Simulation summary

Compound  Method  Remark  Result
a-Si₀.₄₃C₀.₃₆H₀.₂₁ (mass density 2.448 g cm⁻³)  r2SCAN+rVV10  a learned potential made the glass; this method failed its lab check; its conductivities tend to be low  κAF at 100 K 0.405 W/m-K; κAF at 150 K 0.631 W/m-K; κAF at 200 K 0.794 W/m-K; κAF at 250 K 0.912 W/m-K; κAF at 400 K 1.11 W/m-K; κAF at 500 K 1.17 W/m-K
a-Se₅₅Te₃₂Ga₁₃  r2SCAN+rVV10  a learned potential made the glass; this method failed its lab check; its conductivities tend to be low  κAF at 100 K 0.127 W/m-K; κAF at 150 K 0.133 W/m-K; κAF at 200 K 0.135 W/m-K; κAF at 250 K 0.136 W/m-K; κAF at 400 K 0.138 W/m-K; κAF at 500 K 0.138 W/m-K
a-Te₇₃Ge₁₉Se₈  r2SCAN+rVV10  a learned potential made the glass; this method failed its lab check; its conductivities tend to be low  κAF at 100 K 0.115 W/m-K; κAF at 150 K 0.118 W/m-K; κAF at 200 K 0.120 W/m-K; κAF at 250 K 0.120 W/m-K; κAF at 400 K 0.121 W/m-K; κAF at 500 K 0.121 W/m-K
a-Se₃₇Sb₂₅Te₂₅Ge₁₃  r2SCAN+rVV10  a learned potential made the glass; this method failed its lab check; its conductivities tend to be low  κAF at 600 K 0.145 W/m-K
a-Si₀.₁C₀.₈₅H₀.₀₅ (mass density 2.803 g cm⁻³)  r2SCAN+rVV10  a learned potential made the glass; this method failed its lab check; its conductivities tend to be low  κAF at 600 K 2.20 W/m-K
a-Si₀.₆H₀.₄ (mass density 2.170 g cm⁻³)  r2SCAN+rVV10  a learned potential made the glass; this method failed its lab check; its conductivities tend to be low  κAF at 100 K 0.355 W/m-K; κAF at 150 K 0.454 W/m-K; κAF at 200 K 0.518 W/m-K; κAF at 250 K 0.561 W/m-K; κAF at 400 K 0.625 W/m-K; κAF at 500 K 0.644 W/m-K
amorphous As42Ge13Te25Se20  r2SCAN+rVV10  a learned potential made the glass; this method failed its lab check; its conductivities tend to be low  κAF at 100 K 0.133 W/m-K; κAF at 150 K 0.139 W/m-K; κAF at 200 K 0.142 W/m-K; κAF at 250 K 0.143 W/m-K; κAF at 400 K 0.145 W/m-K; κAF at 500 K 0.145 W/m-K
a-SiO₂-P₂O₅-BaO (molar ratio 63.2:17:19.9)  r2SCAN+rVV10  a learned potential made the glass; this method failed its lab check; its conductivities tend to be low  κAF at 100 K 0.313 W/m-K; κAF at 150 K 0.409 W/m-K; κAF at 200 K 0.478 W/m-K; κAF at 250 K 0.529 W/m-K; κAF at 400 K 0.627 W/m-K; κAF at 500 K 0.665 W/m-K
a-Hf₀.₆₈Si₀.₃₂O₁.₄₁N₀.₄  r2SCAN+rVV10  a learned potential made the glass; this method failed its lab check; its conductivities tend to be low  κAF at 600 K 0.819 W/m-K
a-In₀.₆₆Ga₀.₂₄Sn₀.₁O₁.₅₅  r2SCAN+rVV10  a learned potential made the glass; this method failed its lab check; its conductivities tend to be low  κAF at 600 K 0.918 W/m-K
a-La₀.₄₆Hf₀.₃₈Si₀.₁₆O₁.₆₂N₀.₁  r2SCAN+rVV10  a learned potential made the glass; this method failed its lab check; its conductivities tend to be low  κAF at 600 K 0.777 W/m-K
a-In₂O₃-SiO₂ (33.3 mol% SiO₂, balance In₂O₃)  r2SCAN+rVV10  a learned potential made the glass; this method failed its lab check; its conductivities tend to be low  κAF at 600 K 0.760 W/m-K
a-Te₇₂S₁₂Ge₉In₇  r2SCAN+rVV10  a learned potential made the glass; this method failed its lab check; its conductivities tend to be low  κAF at 100 K 0.124 W/m-K; κAF at 150 K 0.128 W/m-K; κAF at 200 K 0.130 W/m-K; κAF at 250 K 0.131 W/m-K; κAF at 400 K 0.131 W/m-K; κAF at 500 K 0.132 W/m-K
a-Si₀.₆₅Al₀.₃Ca₀.₀₅O₀.₆₉N₀.₇₄  r2SCAN+rVV10  a learned potential made the glass; this method failed its lab check; its conductivities tend to be low  κAF at 100 K 0.478 W/m-K; κAF at 150 K 0.748 W/m-K; κAF at 200 K 0.951 W/m-K; κAF at 250 K 1.10 W/m-K; κAF at 400 K 1.37 W/m-K; κAF at 500 K 1.46 W/m-K
a-SiO₂-Al₂O₃ (molar ratio 68.4:31.6)  r2SCAN+rVV10  a learned potential made the glass; this method failed its lab check; its conductivities tend to be low  κAF at 100 K 0.447 W/m-K; κAF at 150 K 0.653 W/m-K; κAF at 200 K 0.803 W/m-K; κAF at 250 K 0.914 W/m-K; κAF at 400 K 1.11 W/m-K; κAF at 500 K 1.18 W/m-K
a-Ga₂O₃-SiO₂ (26.1 mol% SiO₂, balance Ga₂O₃)  r2SCAN+rVV10  a learned potential made the glass; this method failed its lab check; its conductivities tend to be low  κAF at 600 K 0.959 W/m-K
a-N₂₄Si₇₆ (mass density 2.488 g cm⁻³)  r2SCAN+rVV10  a learned potential made the glass; this method failed its lab check; its conductivities tend to be low  κAF at 100 K 0.436 W/m-K; κAF at 150 K 0.607 W/m-K; κAF at 200 K 0.712 W/m-K; κAF at 250 K 0.778 W/m-K; κAF at 400 K 0.870 W/m-K; κAF at 500 K 0.896 W/m-K
amorphous Al78Zr22 oxide  r2SCAN+rVV10  a learned potential made the glass; this method failed its lab check; its conductivities tend to be low  κAF at 100 K 0.501 W/m-K; κAF at 150 K 0.783 W/m-K; κAF at 200 K 1.00 W/m-K; κAF at 250 K 1.17 W/m-K; κAF at 400 K 1.44 W/m-K; κAF at 500 K 1.53 W/m-K
a-ZnO-GeO₂-Ga₂O₃-WO₃ (molar ratio 51.1:31.9:6.4:10.6)  r2SCAN+rVV10  a learned potential made the glass; this method failed its lab check; its conductivities tend to be low  κAF at 600 K 0.737 W/m-K
amorphous Ta58Zr42 oxide  r2SCAN+rVV10  a learned potential made the glass; this method failed its lab check; its conductivities tend to be low  κAF at 100 K 0.407 W/m-K; κAF at 150 K 0.562 W/m-K; κAF at 200 K 0.676 W/m-K; κAF at 250 K 0.759 W/m-K; κAF at 400 K 0.897 W/m-K; κAF at 500 K 0.942 W/m-K
a-Se₅₃S₂₄Ge₂₃  r2SCAN+rVV10  a learned potential made the glass; this method failed its lab check; its conductivities tend to be low  κAF at 600 K 0.133 W/m-K
a-Hf₀.₈₂Zr₀.₁₈O₂  r2SCAN+rVV10  a learned potential made the glass; this method failed its lab check; its conductivities tend to be low  κAF at 100 K 0.431 W/m-K; κAF at 150 K 0.600 W/m-K; κAF at 200 K 0.729 W/m-K; κAF at 250 K 0.823 W/m-K; κAF at 400 K 0.975 W/m-K; κAF at 500 K 1.02 W/m-K
a-Si₀.₅₅La₀.₂₆Zr₀.₁₉O₁.₀₃N₀.₅₆  r2SCAN+rVV10  a learned potential made the glass; this method failed its lab check; its conductivities tend to be low  κAF at 600 K 0.852 W/m-K
a-SiO₂-CaO-MgO (molar ratio 68:26:6)  r2SCAN+rVV10  a learned potential made the glass; this method failed its lab check; its conductivities tend to be low  κAF at 100 K 0.456 W/m-K; κAF at 150 K 0.620 W/m-K; κAF at 200 K 0.730 W/m-K; κAF at 250 K 0.806 W/m-K; κAF at 400 K 0.939 W/m-K; κAF at 500 K 0.987 W/m-K